Calculated properties

With r²SCAN, we obtain for Rb2UF8 in Imm2, No. 44 a computed lowest direct energy gap with spin–orbit effects of 2.69 eV. Calculations on Cs2Li2PuO4 in C2/m, No. 12 with r²SCAN+U yield a computed smallest valence-to-conduction band separation at the same k-point of 2.16 eV and a computed electronic band gap Eg with SOC included of 1.83 eV. Calculations on AgZn2Ga in R3m, No. 160 (+1.12% shear strain between [1-100] and [11-20]) with HISS yield a density of states within about 0.2 eV of the Fermi energy of 0.250 states/eV per atom, a mean magnitude of the group velocity on the Fermi surface of 10.78 10⁵ m/s, a strain energy of 0.175 meV atom⁻¹ and a shear component of the stress tensor of 0.286 GPa. With r²SCAN, we obtain for ScNi6As4 in P-6m2, No. 187 a small-sphere absorption in water over the 400–700 nm range of 15 μm²/μm³ and a small-sphere absorption in water over the 700–1350 nm range of 6.9 μm²/μm³.